We ran DFT (PBEsol) on Al4Os3Ni (space group Im-3m) and found that its volume is 13.1 Å³/atom.